Computed values

Crystal & Space group & Theory & Re εr at 633 nm wavelength & ε″(633 nm) \\
\hline
LaMg2Ge & P4/mmm & r²SCAN & -8.8 & 24 \\
hexagonal IrFrO3 & #194 & r²SCAN & 3.8 & 0.26 \\
tetragonal Ga3AuNa & #107 & r²SCAN & -16 & 21 \\
LaRuSn3 & I4mm & r²SCAN & 2.1 & 21 \\
orthorhombic ZnRu2Si & #63 & r²SCAN & 1.5 & 6.7 \\
monoclinic PtY3Si3 & #12 & r²SCAN & 6.6 & 14 \\
Mg2In3Sn2 & P-1 & r²SCAN & -39 & 25 \\
monoclinic Zn3Cu4Mg2 & #12 & r²SCAN & -7.8 & 11 \\
LaPd2Si3 & I4/mmm & r²SCAN & -0.61 & 14 \\
orthorhombic Sn2YSe4 & #63 & r2SCAN+rVV10 & 15 & 6.8 \\
ScPt2Zn & Pmmn & r²SCAN & -7.4 & 18 \\
tetragonal NiCoY2C & #123 & r²SCAN & 0.01 & 15 \\
tetragonal Ga3ZnSr & #107 & r²SCAN & -4.5 & 24 \\
monoclinic PdCa2As & #11 & r²SCAN & 8.5 & 12 \\
tetragonal IrYSi & #129 & r²SCAN & 4.4 & 16 \\
orthorhombic Zn2AgPd6 & #69 & r²SCAN & -7.2 & 17 \\
hexagonal AuPt2Mg3Sc3 & #189 & r²SCAN & -10 & 22 \\
tetragonal Cu3Ca4Sb8 & #115 & r2SCAN+rVV10 & -7.0 & 6.5 \\
monoclinic PtTi2Ge2 & #12 & r²SCAN & 1.2 & 22 \\
tetragonal PtZr4 & #139 & r²SCAN & -7.0 & 22 \\
ZrPtZn11 & C2/m & r²SCAN & -4.3 & 20 \\
cubic Ni6Y3Ge2 & #229 & r²SCAN & -9.7 & 26 \\
orthorhombic Zn5Au3Sr2 & #72 & r²SCAN & -15 & 15 \\
cubic CuCaSr3 & #221 & r²SCAN & -9.5 & 5.6 \\
Hf2RuZn & P4/mmm & r²SCAN & 4.6 & 24 \\
monoclinic BiIn5 & #12 & r²SCAN & -32 & 27 \\
orthorhombic Au2MgSc3 & #26 & r²SCAN & -0.29 & 14 \\
hexagonal CuNi3 & #187 & r²SCAN & -14 & 25 \\
orthorhombic ordered Ta0.25Nb0.75Mo2 & #71 & r²SCAN & -0.48 & 26 \\
tetragonal Cu4HfSc & #123 & r²SCAN & 6.2 & 21 \\
monoclinic AlGa2Cu & #11 & r²SCAN & -19 & 48 \\
orthorhombic Sn6AuSr2 & #38 & r²SCAN & -3.9 & 19 \\